* GaP (gallium phosphide) (P4<sub>2</sub>/mnm, No. 136): r2SCAN mean on site force constant (Ga) 167 N/m, mean on site force constant (P) 196 N/m
* CrBa<sub>2</sub>S<sub>3</sub> (Pnma, No. 62): r2SCAN+rVV10 mean on site force constant (Ba) 72 N/m, mean on site force constant (Cr) 117 N/m, mean on site force constant (S) 78 N/m
* KNaTeO₃·3H₂O (P31c, trigonal): r2SCAN mean on site force constant (K) 38 N/m, mean on site force constant (Na) 51 N/m, mean on site force constant (H) 250 N/m, mean on site force constant (Te) 535 N/m, mean on site force constant (O) 355 N/m
* ullmannite-type NiSbSe: r2SCAN mean on site force constant (Ni) 120 N/m, mean on site force constant (Sb) 132 N/m, mean on site force constant (Se) 116 N/m